Na2TlAuO2 (Pnnm) by r²SCAN => ρ 7.66 g/cm^3, E_hull (compound itself excluded from the hull) 69 meV/atom, cohesive energy (E_coh) 3.18 eV per atom
CsLiMnP2 (I-4m2) by GGA-PBE => ρ 3.57 g/cm^3, cohesive energy (E_coh) 3.04 eV per atom, D(E_F) 0.33 per eV per atom
beryllium aluminium oxide (Fd-3m) by GGA-PBE => ρ 3.60 g/cm^3, E_hull (compound itself excluded from the hull) 54 meV/atom, cohesive energy (E_coh) 6.17 eV per atom [measured: BeAl2O4 (orthorhombic, Pnma): density 3.76 g/cm³ (theoretical density)]
CuPt-ordered Ga2AsP (R3m) by r2SCAN+rVV10 => ρ 4.79 g/cm^3, cohesive energy (E_coh) 3.64 eV per atom